r2SCAN + spin-orbit coupling gives electrons in Sr2ZnAsN (space group P21/m) (remark: The undoped crystal's own electrons and holes change the coefficient by 10 μV/K or more up to 10¹⁸ per cm³ at 900 K, and the second set's often at heavier doping and lower temperature too. Those values hang on the gap, and on giving electrons and holes the same relaxation time. r2SCAN usually makes a gap too narrow) a Seebeck coefficient S at T = 900 K and doping concentration 1e+18 cm⁻³ of -584 uV/K, a Seebeck coefficient S at T = 900 K and doping concentration 1e+19 cm⁻³ of -523 uV/K, a Seebeck coefficient S at T = 900 K and doping concentration 1e+20 cm⁻³ of -328 uV/K and a Seebeck coefficient S at T = 900 K and doping concentration 1e+21 cm⁻³ of -142 uV/K.
r2SCAN + spin-orbit coupling predicts that holes in AgInTe2 (silver indium ditelluride) (space group P-4m2) (remark: The undoped crystal's own electrons and holes change the coefficient by 10 μV/K or more up to 10¹⁸ per cm³ at 300 K, up to 10¹⁹ at 600 K and up to 10²⁰ at 900 K, and the second set's often at heavier doping and lower temperature too. Those values, of which some even have their sign reversed, hang on the gap, and on giving electrons and holes the same relaxation time. r2SCAN usually makes a gap too narrow. HSE06 gives these bands a gap of 0.45 eV) has a Seebeck coefficient S at T = 900 K and doping concentration 1e+18 cm⁻³ of -97 uV/K, a Seebeck coefficient S at T = 900 K and doping concentration 1e+19 cm⁻³ of 49 uV/K, a Seebeck coefficient S at T = 900 K and doping concentration 1e+20 cm⁻³ of 223 uV/K and a Seebeck coefficient S at T = 900 K and doping concentration 1e+21 cm⁻³ of 109 uV/K.
HSE06 + spin-orbit coupling predicts that holes in SrTeO3 (strontium tellurite) (space group P2_1/c) has a Seebeck coefficient S at T = 900 K and doping concentration 1e+18 cm⁻³ of 819 uV/K, a Seebeck coefficient S at T = 900 K and doping concentration 1e+19 cm⁻³ of 620 uV/K, a Seebeck coefficient S at T = 900 K and doping concentration 1e+20 cm⁻³ of 421 uV/K and a Seebeck coefficient S at T = 900 K and doping concentration 1e+21 cm⁻³ of 220 uV/K.
r2SCAN + spin-orbit coupling predicts that holes in CaBi2F12 (space group P-1) (remark: The holes are so heavy that they may hop rather than move in bands, which the calculation assumes) has a Seebeck coefficient S at T = 900 K and doping concentration 1e+18 cm⁻³ of 948 uV/K, a Seebeck coefficient S at T = 900 K and doping concentration 1e+19 cm⁻³ of 750 uV/K, a Seebeck coefficient S at T = 900 K and doping concentration 1e+20 cm⁻³ of 552 uV/K and a Seebeck coefficient S at T = 900 K and doping concentration 1e+21 cm⁻³ of 353 uV/K.
HSE06 + spin-orbit coupling gives holes in NH4BPO4F (space group P213) (remark: The holes are so heavy that they may hop rather than move in bands, which the calculation assumes) a Seebeck coefficient S at T = 900 K and doping concentration 1e+18 cm⁻³ of 865 uV/K, a Seebeck coefficient S at T = 900 K and doping concentration 1e+19 cm⁻³ of 667 uV/K, a Seebeck coefficient S at T = 900 K and doping concentration 1e+20 cm⁻³ of 468 uV/K and a Seebeck coefficient S at T = 900 K and doping concentration 1e+21 cm⁻³ of 268 uV/K.
HSE06 + spin-orbit coupling predicts that holes in Sc2Ti2O7 (space group C2/m) has a Seebeck coefficient S at T = 900 K and doping concentration 1e+18 cm⁻³ of 841 uV/K, a Seebeck coefficient S at T = 900 K and doping concentration 1e+19 cm⁻³ of 642 uV/K, a Seebeck coefficient S at T = 900 K and doping concentration 1e+20 cm⁻³ of 444 uV/K and a Seebeck coefficient S at T = 900 K and doping concentration 1e+21 cm⁻³ of 250 uV/K.
HSE06 + spin-orbit coupling predicts that holes in ThO2 (space group Fm-3m) has a Seebeck coefficient S at T = 900 K and doping concentration 1e+18 cm⁻³ of 889 uV/K, a Seebeck coefficient S at T = 900 K and doping concentration 1e+19 cm⁻³ of 690 uV/K, a Seebeck coefficient S at T = 900 K and doping concentration 1e+20 cm⁻³ of 492 uV/K and a Seebeck coefficient S at T = 900 K and doping concentration 1e+21 cm⁻³ of 295 uV/K.
r2SCAN + spin-orbit coupling predicts that electrons in Sr2PtTeO6 (space group C2/m) has a Seebeck coefficient S at T = 900 K and doping concentration 1e+18 cm⁻³ of -796 uV/K, a Seebeck coefficient S at T = 900 K and doping concentration 1e+19 cm⁻³ of -597 uV/K, a Seebeck coefficient S at T = 900 K and doping concentration 1e+20 cm⁻³ of -399 uV/K and a Seebeck coefficient S at T = 900 K and doping concentration 1e+21 cm⁻³ of -202 uV/K.